Computed values

| crystal | symmetry | case | functional | remark | result |
|---|---|---|---|---|---|
| CFO₃RbSr | #187 | holes in the valence band | r2SCAN+SOC | - | maximum PF/τ at 300 K 11 ×10¹⁰ W/(m K² s); maximum PF/τ at 600 K 20 ×10¹⁰ W/(m K² s); maximum PF/τ at 900 K 24 ×10¹⁰ W/(m K² s) |
| Ag₂O₉Ti₄ | #12 | holes in the valence band | HSE06+SOC | - | maximum PF/τ at 300 K 11 ×10¹⁰ W/(m K² s); maximum PF/τ at 600 K 15 ×10¹⁰ W/(m K² s); maximum PF/τ at 900 K 16 ×10¹⁰ W/(m K² s) |
| theta-Al₂O₃ | #12 | holes in the valence band | r2SCAN+SOC | - | maximum PF/τ at 300 K 9.3 ×10¹⁰ W/(m K² s); maximum PF/τ at 600 K 24 ×10¹⁰ W/(m K² s); maximum PF/τ at 900 K 33 ×10¹⁰ W/(m K² s) |
| ordered In₀.₅Al₀.₅BO₃ | #148 | holes in the valence band | HSE06+SOC | - | maximum PF/τ at 300 K 35 ×10¹⁰ W/(m K² s); maximum PF/τ at 600 K 52 ×10¹⁰ W/(m K² s); maximum PF/τ at 900 K 56 ×10¹⁰ W/(m K² s) |
| FeSi-type RuSi | - | holes in the valence band | HSE06+SOC | - | maximum PF/τ at 300 K 15 ×10¹⁰ W/(m K² s); maximum PF/τ at 600 K 41 ×10¹⁰ W/(m K² s); maximum PF/τ at 900 K 61 ×10¹⁰ W/(m K² s) |
| ClHOSr | #186 | holes in the valence band | HSE06+SOC | The holes are so heavy that they may hop rather than move in bands, which the calculation assumes | maximum PF/τ at 300 K 16 ×10¹⁰ W/(m K² s); maximum PF/τ at 600 K 24 ×10¹⁰ W/(m K² s); maximum PF/τ at 900 K 26 ×10¹⁰ W/(m K² s) |
| Bi12GeO20 | I23 | holes | HSE06+SOC | - | maximum PF/τ at 300 K 11 ×10¹⁰ W/(m K² s); maximum PF/τ at 600 K 22 ×10¹⁰ W/(m K² s); maximum PF/τ at 900 K 28 ×10¹⁰ W/(m K² s) |
| AgZnVO4 | I-4 | electrons | HSE06+SOC | - | maximum PF/τ at 300 K 5.5 ×10¹⁰ W/(m K² s); maximum PF/τ at 600 K 18 ×10¹⁰ W/(m K² s); maximum PF/τ at 900 K 29 ×10¹⁰ W/(m K² s) |
| As2Te2S | P-1 | electrons | HSE06+SOC | - | maximum PF/τ at 300 K 14 ×10¹⁰ W/(m K² s); maximum PF/τ at 600 K 36 ×10¹⁰ W/(m K² s); maximum PF/τ at 900 K 51 ×10¹⁰ W/(m K² s) |
| CuLaOTe | #129 | free carriers (electrons) | HSE06+SOC | - | peak thermoelectric power factor per relaxation time at 300 K for a thermopower magnitude of 100 μV/K or more 22 ×10¹⁰ W/(m K² s) |
| wurtzite AsB | - | free carriers (electrons) | HSE06+SOC | - | maximum PF/τ at 300 K 30 ×10¹⁰ W/(m K² s); maximum PF/τ at 600 K 97 ×10¹⁰ W/(m K² s); maximum PF/τ at 900 K 180 ×10¹⁰ W/(m K² s) |
| Al₂BaTe₄ | #125 | holes in the valence band | HSE06+SOC | - | peak thermoelectric power factor per relaxation time at 300 K for a thermopower magnitude of 100 μV/K or more 7.3 ×10¹⁰ W/(m K² s) |
| NaAl(CO3)(OH)2 | Imma | electrons | r2SCAN+SOC | - | maximum PF/τ at 300 K 5.3 ×10¹⁰ W/(m K² s); maximum PF/τ at 600 K 14 ×10¹⁰ W/(m K² s); maximum PF/τ at 900 K 24 ×10¹⁰ W/(m K² s) |
| CdCON2H4Cl2 | P-1 | electrons | r2SCAN+SOC | - | maximum PF/τ at 300 K 3.2 ×10¹⁰ W/(m K² s); maximum PF/τ at 600 K 8.4 ×10¹⁰ W/(m K² s); maximum PF/τ at 900 K 13 ×10¹⁰ W/(m K² s) |
| BS2 | P21/c | holes | r2SCAN+SOC | - | maximum PF/τ at 300 K 12 ×10¹⁰ W/(m K² s) |
| CuIn₃P₂Te₂ | #115 | holes in the valence band | HSE06+SOC | - | peak thermoelectric power factor per relaxation time at 300 K for a thermopower magnitude of 100 μV/K or more 3.9 ×10¹⁰ W/(m K² s); peak thermoelectric power factor per relaxation time at 600 K for a thermopower magnitude of 100 μV/K or more 19 ×10¹⁰ W/(m K² s) |
| ClCsO₃ | #160 | free carriers (electrons) | r2SCAN+SOC | - | maximum PF/τ at 300 K 10 ×10¹⁰ W/(m K² s); maximum PF/τ at 600 K 30 ×10¹⁰ W/(m K² s); maximum PF/τ at 900 K 51 ×10¹⁰ W/(m K² s) |
| ilmenite-type ZnTiO3 | R-3 | electrons | r2SCAN+SOC | - | maximum PF/τ at 300 K 34 ×10¹⁰ W/(m K² s); maximum PF/τ at 600 K 39 ×10¹⁰ W/(m K² s); maximum PF/τ at 900 K 39 ×10¹⁰ W/(m K² s) |
| CuNbO₃ | #14 | holes in the valence band | HSE06+SOC | - | maximum PF/τ at 300 K 15 ×10¹⁰ W/(m K² s); maximum PF/τ at 600 K 23 ×10¹⁰ W/(m K² s); maximum PF/τ at 900 K 23 ×10¹⁰ W/(m K² s) |
| rhombohedral KNbO₃ | - | free carriers (electrons) | r2SCAN+SOC | - | maximum PF/τ at 300 K 21 ×10¹⁰ W/(m K² s); maximum PF/τ at 600 K 60 ×10¹⁰ W/(m K² s); maximum PF/τ at 900 K 96 ×10¹⁰ W/(m K² s) |
| BCuO₂ | #122 | holes in the valence band | r2SCAN+SOC | The undoped crystal's own electrons and holes change the coefficient by 10 μV/K or more up to 10¹⁹ per cm³ at 900 K, and the second set's often at heavier doping and lower temperature too. Those values, of which some even have their sign reversed, hang on the gap, and on giving electrons and holes the same relaxation time. r2SCAN usually makes a gap too narrow. HSE06 gives these bands a gap of 2.85 eV; The holes are so heavy that they may hop rather than move in bands, which the calculation assumes | maximum PF/τ at 300 K 16 ×10¹⁰ W/(m K² s); maximum PF/τ at 600 K 15 ×10¹⁰ W/(m K² s); maximum PF/τ at 900 K 12 ×10¹⁰ W/(m K² s) |
| AsAuBa₂ | #225 | holes in the valence band | HSE06+SOC | - | peak thermoelectric power factor per relaxation time at 300 K for a thermopower magnitude of 100 μV/K or more 23 ×10¹⁰ W/(m K² s) |
| KCaBe2(BO3)2F | P-31c | holes | r2SCAN+SOC | - | maximum PF/τ at 300 K 19 ×10¹⁰ W/(m K² s); maximum PF/τ at 600 K 21 ×10¹⁰ W/(m K² s); maximum PF/τ at 900 K 20 ×10¹⁰ W/(m K² s) |
| CdMg₂O₃ | #9 | free carriers (electrons) | r2SCAN+SOC | - | maximum PF/τ at 300 K 2.3 ×10¹⁰ W/(m K² s); maximum PF/τ at 600 K 6.4 ×10¹⁰ W/(m K² s); maximum PF/τ at 900 K 12 ×10¹⁰ W/(m K² s) |
| CuGeSiP3 | Cm | electrons | r2SCAN+SOC | The undoped crystal's own electrons and holes change the coefficient by 10 μV/K or more up to 10²⁰ per cm³ at 300 K, up to 10²⁰ at 600 K and up to 10²⁰ at 900 K, and the second set's often at heavier doping and lower temperature too. Those values hang on the overlap, and on giving electrons and holes the same relaxation time. r2SCAN can close a real gap. HSE06 gives these bands a gap of 0.37 eV | peak thermoelectric power factor per relaxation time at 600 K for a thermopower magnitude of 100 μV/K or more 37 ×10¹⁰ W/(m K² s) |
| PZn | #61 | holes in the valence band | HSE06+SOC | - | maximum PF/τ at 300 K 6.7 ×10¹⁰ W/(m K² s); maximum PF/τ at 600 K 17 ×10¹⁰ W/(m K² s); maximum PF/τ at 900 K 30 ×10¹⁰ W/(m K² s) |
| In₂S₃SeZn | #1 | holes in the valence band | HSE06+SOC | - | peak thermoelectric power factor per relaxation time at 300 K for a thermopower magnitude of 100 μV/K or more 7.1 ×10¹⁰ W/(m K² s) |
| Ag₂CdSeSiTe₃ | #8 | holes in the valence band | HSE06+SOC | - | peak thermoelectric power factor per relaxation time at 300 K for a thermopower magnitude of 100 μV/K or more 7.7 ×10¹⁰ W/(m K² s) |
| F₆Li₂Si | #150 | free carriers (electrons) | r2SCAN+SOC | - | maximum PF/τ at 300 K 3.4 ×10¹⁰ W/(m K² s); maximum PF/τ at 600 K 9.8 ×10¹⁰ W/(m K² s); maximum PF/τ at 900 K 19 ×10¹⁰ W/(m K² s) |
| Ag₂HgSe₃SnTe | #8 | holes in the valence band | r2SCAN+SOC | The undoped crystal's own electrons and holes change the coefficient by 10 μV/K or more up to 10¹⁹ per cm³ at 300 K, up to 10²⁰ at 600 K and up to 10²⁰ at 900 K, and the second set's often at heavier doping and lower temperature too. Those values, of which some even have their sign reversed, hang on the gap, and on giving electrons and holes the same relaxation time. r2SCAN can close a real gap. HSE06 gives these bands a gap of 0.23 eV | maximum PF/τ at 300 K 9.3 ×10¹⁰ W/(m K² s); maximum PF/τ at 600 K 28 ×10¹⁰ W/(m K² s); maximum PF/τ at 900 K 45 ×10¹⁰ W/(m K² s) |
| CaGeO3 | C2/c | holes | r2SCAN+SOC | - | maximum PF/τ at 300 K 12 ×10¹⁰ W/(m K² s); maximum PF/τ at 600 K 16 ×10¹⁰ W/(m K² s); maximum PF/τ at 900 K 17 ×10¹⁰ W/(m K² s) |
| ordered SiSe₁.₅S₀.₅ | #8 | holes in the valence band | r2SCAN+SOC | - | maximum PF/τ at 300 K 11 ×10¹⁰ W/(m K² s); maximum PF/τ at 600 K 23 ×10¹⁰ W/(m K² s); maximum PF/τ at 900 K 31 ×10¹⁰ W/(m K² s) |